Calculated properties

## InPSTe$_{2}$ [Imm2]
DFT (PBEsol) results
volume of the conventional unit cell: 508.2 Å³
number of atoms in the cell: 20

## vacancy-ordered double perovskite rubidium hexachlorostannate(IV)
SevenNet-0 (machine-learned potential) results
volume of the conventional unit cell (36 atoms): 1146 Å³

## K$_{3}$Ba$_{2}$Bi$_{2}$H [I$\bar{4}$m2]
r2SCAN meta-GGA results
volume of the conventional unit cell (16 atoms): 613.1 Å³

## Ti$_{2}$CuSb$_{3}$ [P$\bar{4}$m2]
r2SCAN meta-GGA results
volume of the conventional unit cell (6 atoms): 119.1 Å³
volume per atom: 19.85 Å³

## MnFeAl [I4mm]
DFT (PBEsol) results
volume of the conventional unit cell (Z = 2): 66.84 Å³

## La2Ir3CuGa4 [P-4m2]
optPBE-vdW results
volume of the conventional unit cell: 194.1 Å³
number of atoms in the cell: 10

## CaPdSi [P4/nmm]
DFT (PBEsol) results
volume of the conventional unit cell: 119.5 Å³
number of atoms in the cell: 6

## Ta$_{11}$W [Cmmm]
r2SCAN meta-GGA results
volume of the conventional unit cell: 429.5 Å³
number of formula units Z: 2
volume per atom: 17.90 Å³

## Rb$_{2}$IBr [P4/mmm]
SevenNet-0 (machine-learned potential) results
volume of the conventional unit cell: 163.8 Å³
number of formula units Z: 1

## Sc$_{2}$InN$_{3}$ [P$\bar{3}$m1]
DFT (PBE) results
volume of the conventional unit cell (Z = 1): 71.85 Å³
volume per atom: 11.97 Å³

## K$_{2}$Ca$_{2}$OsO$_{6}$ [C2/m]
r2SCAN meta-GGA results
volume of the conventional unit cell (22 atoms): 349.6 Å³

## MgSb2 [P21/m]
PET-MAD-S 1.6 (machine-learned potential) results
remark: doubtful: it relaxed to a cell whose proportions differ from the given one's by over 8%
volume of the conventional unit cell (Z = 2): 182.3 Å³